DFT results

| crystal | space group | functional | result |
|---|---|---|---|
| Zn2Ca2I | P6_3/mmc | GGA-PBEsol | intrinsic (phonon-limited) resistivity along the easy transport direction at room temperature 20.86 μΩ cm; ρ_max/ρ_min over crystal directions 19.29; Ziman resistivity ρ_e-ph at T = 77 K 5.64 μΩ cm; phonon-limited (1/ρ)(dρ/dT) at room temperature 0.35 % per K; electron mean free time in the Drude model at room temperature 12.4 fs; plasma frequency (PBEsol) 3.59 eV |
| epsilon-TiH2 | I4/mmm | GGA-PBEsol | intrinsic (phonon-limited) resistivity along the easy transport direction at room temperature 21.11 μΩ cm; ρ_max/ρ_min over crystal directions 1.10; Ziman resistivity ρ_e-ph at T = 77 K 3.14 μΩ cm; phonon-limited (1/ρ)(dρ/dT) at room temperature 0.39 % per K; electron mean free time in the Drude model at room temperature 21.0 fs; plasma frequency (PBEsol) 3.21 eV |
| ordered Sr1.5Ca0.5Pt | P-4m2 | GGA-PBEsol | intrinsic (phonon-limited) resistivity along the easy transport direction at room temperature 15.55 μΩ cm; ρ_max/ρ_min over crystal directions 1.33; Ziman resistivity ρ_e-ph at T = 77 K 4.15 μΩ cm; phonon-limited (1/ρ)(dρ/dT) at room temperature 0.34 % per K; electron mean free time in the Drude model at room temperature 81.2 fs; plasma frequency (PBEsol) 1.80 eV |
| LaBr | P6_3/mmc | GGA-PBEsol | intrinsic (phonon-limited) resistivity along the easy transport direction at room temperature 13.15 μΩ cm; ρ_max/ρ_min over crystal directions 14.82; line resistivity at 8 nm linewidth and 300 K (square cross-section) 24.0 μΩ cm |